* In₃Se₄ (Fd-3m): r²SCAN+rVV10 unit cell volume (Z = 8) 1525 Å³
* anti-K2NiF4-type Bi₂Ca₄O: HSE unit cell volume (Z = 2) 371.6 Å³
* Nb₃HfPb₃TlO₁₃ (R3): r²SCAN cell volume V (hexagonal axes, Z = 3) 924.8 Å³
* Ti₂HfSe₆ (C2/m): MACE-MPA-0 (machine-learned potential) volume of the conventional unit cell (18 atoms) 437.8 Å³
* AgCu₂Pd₃Ni₂ (P-4m2): r²SCAN unit-cell volume 107.0 Å³, number of formula units Z 1, volume per atom 13.38 Å³
* In₄Pd₅Sc (P4/mmm): r²SCAN unit cell volume 175.3 Å³, number of formula units Z 1, volume per atom 17.53 Å³
* IrIn2O6 (Pnnm): GGA-PBEsol volume of the unit cell 237.6 Å³, number of atoms in the cell 18
* L12 Ni3Pd (Pm-3m): LAK cell volume 50.39 Å³, number of atoms in the cell 4, volume per atom 12.60 Å³
* Cr₃P (I-42m): PET-OMat-S (machine-learned potential) cell volume V (Z = 8) 366.6 Å³
* InPd₂Sr (Pna2₁): r²SCAN+rVV10 unit cell volume (16 atoms) 352.3 Å³
* Co₂Sc₅ (C2/c): PET-OMat-S (machine-learned potential) conventional cell volume (28 atoms) 556.3 Å³
* full-Heusler TiCo₂Si: PET-OMATPES (a learned potential that was trained on r²SCAN), at its own relaxed structure and not DFT's cell volume 186.4 Å³, number of formula units Z 4
* Nb₃Ba₂KO₁₀ (I-4m2): r²SCAN unit-cell volume (32 atoms) 505.9 Å³
* InGaNSb (P3m1): PBE+D3(BJ) unit cell volume 88.12 Å³, number of atoms in the cell 4
* GaAgS₂O₈ (C2/m): SevenNet-l3i5 (machine-learned potential) unit cell volume (Z = 2) 323.7 Å³
* YLuCBr₂ (P3m1): HSE06+D3 volume of the unit cell (Z = 1) 110.6 Å³
* Tl₁₂Rb₂Te₇ (P-3): HSE unit cell volume (21 atoms) 809.3 Å³
* HfTiNbN3 (P3m1): GGA-PBE volume of the unit cell (Z = 1) 64.31 Å³
* Ca3Au3In (Pnma): r²SCAN unit-cell volume (Z = 4) 683.2 Å³, volume per atom 24.40 Å³
* Al₃Hf₂Sc₃ (Immm): r²SCAN unit-cell volume 323.4 Å³, number of formula units Z 2
* Na6(C2)(CN2)2 (C2/m): r²SCAN unit cell volume 378.8 Å³, number of formula units Z 2
* SnO2 (Pbca): r²SCAN unit cell volume (Z = 8) 262.5 Å³
* SnTi₂Pb₃O₁₂ (P-1): r²SCAN+rVV10 cell volume V 432.4 Å³, number of atoms in the cell 36
* Zn2SnGeO6 (R3): SevenNet-l3i5+D3(BJ) (machine-learned potential) cell volume (hexagonal axes) 319.5 Å³, number of formula units Z 3
* BaIr4As12 (Im-3): r²SCAN volume of the conventional unit cell (Z = 2) 646.0 Å³
* HfV3O8 (C2/m): PET-OMat-S (machine-learned potential) unit cell volume (Z = 2) 261.6 Å³
* V₄C₂AsSe (P-6m2): r²SCAN+rVV10 volume of the unit cell (8 atoms) 95.07 Å³
* FeKAs₃O₉ (R3): PBE+U cell volume (hexagonal axes, 42 atoms) 761.5 Å³
* LaScAl2O6 (Imm2): r²SCAN unit-cell volume (Z = 2) 205.3 Å³
* CoTiSi (P4/nmm): SevenNet-l3i5 (machine-learned potential) cell volume V (Z = 2) 79.95 Å³, volume per atom 13.33 Å³
* NaInNb(PO4)3 (R-3): r²SCAN cell volume (hexagonal axes) 1475 Å³, number of atoms in the cell 108
* Ag₂MgCa₈ (Immm): r²SCAN volume of the conventional unit cell (22 atoms) 785.8 Å³